Computed values

[HSE06] interstitial O at the Er3Si5(11-21)/Si(001) interface, sheet concentration of 1.69×10¹⁴ atoms/cm² (remark: an idealized interface; the same calculation in r2SCAN failed its lab check): interface segregation energy E_seg with respect to bulk Si = -1.81 eV, E_seg (relative to bulk Er3Si5) = -0.97 eV, partition energy ΔE_part (Er3Si5 − Si) = -0.84 eV